Calculated properties

Compound  Space group  Theory  Result
CaGa5  F-43m  DFT (PBE)  cell volume V 496.2 Å³; number of atoms in the cell 24; volume per atom 20.67 Å³
Cs3AgSn4  Pmmn  r2SCAN meta-GGA  volume of the conventional unit cell 709.1 Å³; number of formula units Z 2
LaBiS3  Pnma, No. 62  HSE06+D3  cell volume 462.8 Å³; number of formula units Z 4
Ni2Ga3Ge  R3m  r2SCAN meta-GGA  unit cell volume (hexagonal axes, 18 atoms) 266.6 Å³
Mg2NF  I41/amd  HSE06 hybrid DFT  unit cell volume 175.2 Å³; number of formula units Z 4; volume per atom 10.95 Å³
Fe9Al8In4  P1, No. 1  PET-OMat-S (machine-learned potential)  volume of the unit cell 313.1 Å³; number of formula units Z 1
La2GaSi  P21/m  r2SCAN meta-GGA  cell volume 215.7 Å³; number of formula units Z 2; volume per atom 26.96 Å³
Zn4(NH2)2ClF5  Pm, No. 6  r2SCAN meta-GGA  volume of the conventional unit cell 203.0 Å³; number of atoms in the cell 16; volume per atom 12.69 Å³
Ca2Au  Cmce, No. 64  HISS  cell volume 419.5 Å³; number of atoms in the cell 12
NaC6  R-3m  r2SCAN meta-GGA  unit-cell volume (hexagonal axes, 21 atoms) 218.4 Å³
ScV4Ru5  P4/mmm  r2SCAN meta-GGA  volume of the conventional unit cell (Z = 1) 138.9 Å³; volume per atom 13.89 Å³
Sn3Si  R3m  DFT (PBE)  unit-cell volume (hexagonal axes) 386.6 Å³; number of atoms in the cell 12